First-principles data

1. Pt4ZnGa3Ge4 (P-43m): PBEsol frequency of the lowest Γ-point optical mode (negative values denote imaginary frequencies) 72.54 cm-1
2. VSnSr2O6 (P2_1/c): r2SCAN+U avg. Bader charge (Sr) 1.63 e, avg. Bader charge (Sn) 2.57 e, avg. Bader charge (V) 2.24 e, avg. Bader charge (O) -1.34 e
3. InBr2I (P6_3/mmc): HSE06 calculated bandgap energy 1.84 eV
4. CrVNb6 (I4/mmm): r2SCAN shortest Nb–Cr distance 2.77 Å, shortest Nb–V distance 2.77 Å, NN Nb–Nb separation 2.83 Å
5. Pd12NbSc3 (Im-3m): r2SCAN calculated bandgap energy 0.00 eV
6. C6H11N2O4P (P-1): r2SCAN+rVV10 energy spacing of the two uppermost valence bands 0.10 eV
7. monoclinic AlLi3F6: r2SCAN electron mass 4° off the a-axis 0.69 m_0, electron effective mass perpendicular to that direction 0.70 m_0
8. Pt3Co13 (Imm2): r2SCAN largest atomic magnetic moment 2.04 μB, net magnetization 1.58 T, absolute DOS spin polarization at E_F 60 %, FM stabilisation energy against the most favourable competing order 65 meV per magnetic atom
9. ZrGa2Ge (I4/mmm): PBEsol V/N 16.9 A^3/atom
10. Ga3Fe3Mn2 (Pmmm): r2SCAN ΔH_f -0.13 eV/atom
11. BSi2As (I-42d), under an applied pressure of 4.5 GPa: HSE06 calculated bandgap energy 0.55 eV
12. Mn2LaSi2 (I4/mmm): r2SCAN V_zz at the La nucleus 0.82 ×10²¹ V/m², La quadrupolar asymmetry parameter η_Q 0.00, unsigned quadrupole coupling constant (QCC) of La 4.11 MHz, highest zero-field quadrupole resonance frequency of the La nuclei 0.881 MHz, V_zz at the Mn nucleus -0.33 ×10²¹ V/m², Mn quadrupolar asymmetry parameter η_Q 0.00
13. Ru3Ti2As2 (R3m), substitutional selenium on the arsenic site, crystallographic site 3a located at 0, 0, 0.74: r2SCAN with HSE06 band edges (remark: further charges may be stable) trap level E_t − E_v (0/+1) 0.89 eV, trap depth E_c − E_t (0/+1) 0.00 eV
14. AlRe3Sc2 (P6_3/mmc): r2SCAN Sc 3d PDOS at E_F (states/eV/Sc atom) 0.67, Re 5d PDOS at E_F (states/eV/Re atom) 0.45, Al 3p PDOS at E_F (states/eV/Al atom) 0.32
15. Ta6VMo5 (Immm): r2SCAN net magnetic moment μ 0.00 μB/atom
16. NbSiSe (P4/nmm): r2SCAN+rVV10 second-order elastic constant C11 242 GPa, second-order elastic constant C12 58.1 GPa, second-order elastic constant C13 27.1 GPa, second-order elastic constant C33 53.9 GPa, second-order elastic constant C44 15.8 GPa, second-order elastic constant C66 114 GPa
17. CdGe2O5 (P-1): r2SCAN calculated min. direct gap 2.60 eV
18. CuMn2(PO4)2 (P-1): r2SCAN+U net magnetic moment μ 0.69 μB/atom
19. Nb3HfC2P2 (P3m1), lattice parameters set to TiNb3C2P2 values: r2SCAN+rVV10+SOC calculated bandgap energy 0.00 eV
20. Zr6SiAs2 (P-62m): r2SCAN modulus of rigidity 75.5 GPa, elastic modulus 190 GPa, Poisson's ratio σ 0.26, mass density 6.74 g/cm^3, inverse volume compressibility 133 GPa, universal anisotropy 0.05
21. ordered Rb0.5K0.5Sr0.25Ca0.75Sb (Fmm2): r2SCAN (remark: doubtful) m_e* 0.70 m_0
22. Ga3AgCa (I4mm), lattice parameters set to BaAgGa3 values: SCAN+rVV10 near-Fermi-level density of states (DOS, window half-width ≈ 0.2 eV) 0.358 states/eV per atom
23. V4O5F7 (P21): HSE06 calculated min. direct gap 2.87 eV
24. orpiment (As2S3) (P21/c), As vacancy, site 4e at 0.38 0.18 0.01: r2SCAN+rVV10 with HSE06 band edges 0–0 transition energy for electron capture starting from charge state 0 1.37 eV, Franck–Condon relaxation energy on electron trapping by the 0 charge state 0.95 eV, avg. phonon energy (e⁻ capture at q = 0) 12 meV, Huang–Rhys factor S (lower bound, electron capture, q = 0) 75.9, classical nonradiative multiphonon (NMP) barrier for electron capture in charge state 0 0.05 eV
25. BiKRb2 (P6_3/mmc): r2SCAN+rVV10 E_hull 1 meV/atom, cohesion energy 1.78 eV/atom, mass density 3.64 g/cm^3, formation enthalpy with spin-orbit coupling -0.494 eV/atom
26. RhCoCaSi2 (I-4m2): r2SCAN average Bader volume of Ca 12.5 Å3, average Bader volume of Co 14.3 Å3, average Bader volume of Rh 20.4 Å3, average Bader volume of Si 15.7 Å3
27. NbSi (F-43m): MACE-MPA-0 (machine-learned potential) ΔH_f 0.79 eV/atom
28. SnCu5 (C2/m): r2SCAN electron occupation of the 3d subshell per copper atom 9.8, normalized first moment of the occupied Cu 3d projected density of states about E_F -3.23 eV, electron occupation of the 5s subshell per tin atom 1.5, normalized first moment of the occupied Sn 5s projected density of states about E_F -8.27 eV, electron occupation of the 5p subshell per tin atom 3.4, normalized first moment of the occupied Sn 5p projected density of states about E_F -4.22 eV
29. PdSc6C4 (Cmcm): r2SCAN optical dielectric constant (real part, 633 nm) 6.4, imaginary permittivity ε″ at 633 nm 18
30. SiH4Se (Amm2): HSE06 calculated bandgap energy 4.10 eV
31. (11-20)-oriented V2MgAg2BaO8 surface (P-3), half a layer of O termination above half a layer of O and O, from the bulk band edges: r2SCAN E_vac − E_CBM 3.15 eV
32. NbN(10-11) (P-6m2)/MgNb2O6(100) (Pbcn): r2SCAN+rVV10 shortest interfacial contact distance 1.90 Å, interfacial dipole 0.91 eV